Formula  Space group  Case  Functional  Remark  Result
O11Sr4Zr4  P1  -  r²SCAN  -  elastic modulus c45 7.5 GPa; elastic modulus c46 -0.8 GPa; elastic modulus c56 0.7 GPa
KYGeS3  P21/m  -  r2SCAN+rVV10  -  energy above hull (E_hull) 62 meV atom⁻¹; cohesive energy per atom 4.62 eV atom⁻¹; mass density 3.12 g/cc
Pt6AgIn8  R-3  -  r²SCAN  -  mean Bader effective charge QB of Pt -1.07 e; mean Bader effective charge QB of Ag 0.10 e; mean Bader effective charge QB of In 0.79 e
PbPd9  Cmmm  (131) facet  r²SCAN  -  workfunction 4.72 eV
C2CrV  R-3m  -  r²SCAN  -  net magnetic moment μ 0.00 μB per atom
CdGeO6Te  P312  -  GGA-PBEsol  without LO-TO splitting  highest Γ-point phonon frequency 688 cm^-1
CaLiSb  I4/mmm  -  OFR2  -  density of states within about 0.2 eV of the Fermi energy 0.225 states/eV per atom
IrSn2Sr  Cmcm  -  r²SCAN  -  bulk modulus B0 66 GPa